According to GGA-PBEsol, Li2Ga3 (P4/mbm, tetragonal) has a magnetic moment per atom of 0.00 μ_B/atom. At the DFT-LDA level, ThRu (Pm-3m) shows a magnetic moment per atom of 0.00 μ_B/atom. According to r2SCAN+rVV10, Ba2W3As3 (P-6m2, hexagonal) has a magnetic moment per atom of 0.00 μ_B/atom. According to r²SCAN, LuGa (Cmcm) has a magnetic moment per atom of 0.10 μ_B/atom.